DFT results

Crystal  Symmetry  Functional  Magnetic moment per atom [Bohr magnetons per atom]
Cs$_2$UNp$_2$S$_6$  C2/m  r2SCAN+rVV10  0.91
HfV$_2$O$_6$  C2/m  r2SCAN+U  0.00